DFT results

YScSi₂O₇ [C2] was studied in r2SCAN, where its formation energy equals -3.47 eV/atom.
Rh₅PtAl₆ [Cmmm] was studied in r2SCAN, where its formation energy equals -1.12 eV/atom.
Zr₃ZnS [Cmcm] was studied in r2SCAN, where its formation energy equals -0.88 eV/atom.
Within LDA, Sn₃Ge₂Si [P3m1] is found to have a formation energy of 0.08 eV/atom.
Within PET-OMAD-S (machine-learned potential), TiCu2Al [Fm-3m] is found to have a formation energy of -0.32 eV/atom.
Within r2SCAN+U+rVV10, Tl₃VBr₆ [P2₁/c] is found to have a formation energy of -0.98 eV/atom.
Within WC, HfZr₂TiN₂ [Amm2] is found to have a formation energy of -1.36 eV/atom.
Zn₃GaO₄ [I4̄2m] was studied in r2SCAN, where its formation energy equals -1.56 eV/atom.
ZrSnGeO6 [P321] was studied in r2SCAN+U+rVV10, where its formation energy equals -2.57 eV/atom.
Within HSE06, Y₃Ga₂Al₂N₇ [R3m] is found to have a formation energy of -0.97 eV/atom.
Ag₂ZnSnS₃Te [Cm] was studied in MACE-MPA-0 (machine-learned potential), where its formation energy equals -0.33 eV/atom.
CaCoCrVSe6 [C2] was studied in r2SCAN, where its formation energy equals -0.94 eV/atom.